Calculated properties

PBEsol+DMFT predicts that AlNiP (space group P-6m2) (constrained to the MgNiP lattice) has a Sommerfeld parameter γ of 3.288 mJ/(mol K²). r²SCAN+U predicts that Eu2MnSbO7 (space group Imma) has a hull distance of 0.0 meV/atom, a N(E_F) of 0.48 per eV per atom, a Sommerfeld parameter γ from the bare DOS at E_F of 12.4 mJ/(mol K²), a ρ_calc of 7.13 g/cm³ and an E_form (SOC) of -2.591 eV/atom. r²SCAN+rVV10 gives VSb2Se4 (space group C2/m) a C_V at 50 K of 69.3 J/(mol K), a C_V at 100 K of 126.7 J/(mol K), a C_V at 200 K of 159.6 J/(mol K), a C_V at 298 K of 167.3 J/(mol K), a C_V at 600 K of 172.9 J/(mol K) and a C_V at 1000 K of 174.3 J/(mol K). r2SCAN meta-GGA predicts that NbPd2Pt2 (space group C2/m) has a hull distance of 65 meV/atom, a cohesive energy of 5.69 eV/atom, a N(E_F) of 0.71 per eV per atom, a Sommerfeld parameter γ from the bare DOS at E_F of 8.35 mJ/(mol K²), a ρ_calc of 14.99 g/cm³ and an E_form (SOC) of -0.487 eV/atom. PBEsol+DMFT predicts that Fe6AlSnC2 (space group I4/mmm) has a Sommerfeld parameter γ of 118.2 mJ/(mol K²). PBEsol+DMFT predicts that Ru2Al3 (space group I4/mmm) has a Sommerfeld parameter γ of 3.010 mJ/(mol K²). r2SCAN meta-GGA predicts that Ti2In2N (space group R-3m) has a C_V at 50 K of 29.0 J/(mol K), a C_V at 100 K of 62.5 J/(mol K), a C_V at 200 K of 95.0 J/(mol K), a C_V at 298 K of 108.0 J/(mol K), a C_V at 600 K of 120.0 J/(mol K) and a C_V at 1000 K of 123.0 J/(mol K). PBEsol+DMFT predicts that Ta2NbWRu2 (space group Cmmm) (pressurized to 20 GPa) has a Sommerfeld parameter γ of 9.072 mJ/(mol K²). PBEsol+DMFT gives Co2NiSn2 (space group R3m) a Sommerfeld parameter γ of 10.225 mJ/(mol K²). r²SCAN, quasi-harmonic to first order, at constant pressure, with the electrons' part, if any predicts that Li3Cu2Zn4 (space group P-3m1) has a r2SCAN-calculated heat capacity Cp at 300 K of 211.5 J/(mol K). r2SCAN meta-GGA predicts that Y2CoIr2 (space group Immm) has a hull distance of 20 meV/atom, a cohesive energy of 6.12 eV/atom, a N(E_F) of 0.60 per eV per atom, a Sommerfeld parameter γ from the bare DOS at E_F of 7.05 mJ/(mol K²), a ρ_calc of 10.56 g/cm³ and an E_form (SOC) of -0.671 eV/atom. r2SCAN meta-GGA predicts that Li3Mn2PuS6 (space group C2/m) has a hull distance of 19 meV/atom, a cohesive energy of 4.08 eV/atom, a N(E_F) of 0.31 per eV per atom, a Sommerfeld parameter γ from the bare DOS at E_F of 8.8 mJ/(mol K²), a ρ_calc of 4.36 g/cm³ and an E_form (SOC) of -1.400 eV/atom.